Simulation summary

With r2SCAN+rVV10, we obtain for GeI3Tl (space group Pnma) an elastic constant (C11) of 23.5 GPa, an elastic constant (C12) of 17.6 GPa, an elastic constant (C13) of 18.6 GPa, an elastic constant (C22) of 37.6 GPa, an elastic constant (C23) of 14.2 GPa and an elastic constant (C33) of 39.0 GPa.